BaO3Sn2 (C2/c, #15), (110) surface plane, thickness t = 10.0 Å | HSE06 | calculated energy band gap: 1.86 eV
LuO9Ta3 (Pnma, #62) | HSE06 | calculated energy band gap: 4.29 eV
O4RuZr (I41md, #109) | HSE06 | calculated energy band gap: 1.56 eV
O4SeTl2 (Pnma, #62) | r2SCANh | calculated energy band gap: 4.54 eV
FrK2NbO4 (I-42m, #121), (100) surface plane, thickness t = 13.0 Å | HISS | calculated energy band gap: 5.06 eV
NTa (I41md, #109), (001) plane strained biaxially by +2.4% | GW (G0W0 from HSE06) | calculated energy band gap: 1.10 eV; vs expt.: unstrained NTa (ε, hexagonal B35): band gap 0 eV (a metal, no gap)
Co4CuMnSn2 (P4/mmm, #123), (001) plane strained biaxially by +0.75% | HSE06 (remark: doubtful: it relaxed to a cell whose proportions differ from the given one's by over 8%) | calculated energy band gap: 0.00 eV
As2BaNbNi (I-4m2, #119) | PBEsol+DMFT | calculated energy band gap: 0.00 eV
Sc3Ta2S10 (P-1), no spin | r2SCAN+D4 | calculated energy band gap: 1.00 eV
CdSnSb2 (I-42d), (110) surface, 9.2 Å film | HSE06 | calculated energy band gap: 0.71 eV
KMn3S6 (P-3m1) | r2SCAN+rVV10 | calculated energy band gap: 0.00 eV
CN2Ti2W (I4mm, #107), at a pressure of 8 GPa | HSE06 | calculated energy band gap: 0.00 eV
AsCl5 (C2/m, #12), at a pressure of 2 GPa | HSE06+D3 | calculated energy band gap: 2.39 eV
BGeO5P (P21/c, #14), ISPIN = 1 | r2SCAN+rVV10 | calculated energy band gap: 3.62 eV
Cs4PuS8Th3 (R-3m, #166) | r2SCAN+rVV10 | calculated energy band gap: 0.00 eV
Ra2Ag5CmS6 (C2/m, #12) | r2SCAN | calculated energy band gap: 1.71 eV
Br6PbPmTl (P-31c, #163) | HSE06 (remark: 4f levels left out) | calculated energy band gap: 4.29 eV
AuCsPuSe3 (Cmcm, #63) | HSE06 | calculated energy band gap: 0.55 eV
Al4P3N (P-43m) | r2SCAN | calculated energy band gap: 0.91 eV
Ba2CeZrS6 (P21/c) | r2SCAN+rVV10 | calculated energy band gap: 1.28 eV
Be3Te4Zn (I-42m, #121) | G0W0 with spin-orbit coupling | calculated energy band gap: 2.89 eV
Ba4Nb2O9 (P-3c1) | DD-r2SCANH with spin-orbit coupling | calculated energy band gap: 6.05 eV
Ru2ScTa (Pmma, #51) | r2SCAN | calculated energy band gap: 0.00 eV
Li2MnS6Ti2 (C2/m, #12) | HSE06 | calculated energy band gap: 0.94 eV
LiIn2PaSe4 (P2/m) | HSE06 | calculated energy band gap: 0.91 eV
Bi2Ca2CsRb (P4mm, #99) | GW (G0W0 from HSE06) | calculated energy band gap: 2.11 eV
Al2HfO5 (C2/c) | PBE0+SOC | calculated energy band gap: 6.51 eV
CoIn4 (Pm-3m, #221) | HSE06 | calculated energy band gap: 0.00 eV
AsCo5Ga2 (Pbam, #55) | r2SCAN | calculated energy band gap: 0.00 eV
CaO11P4 (P21/c, #14) | HSE06 | calculated energy band gap: 7.42 eV
N2O3Ti3 (Cmcm, #63) | HSE06 | calculated energy band gap: 2.73 eV
BePbSb2 (I-42d), +2% biaxial strain in the (100) plane, other dimensions held | HSEsol | calculated energy band gap: 0.00 eV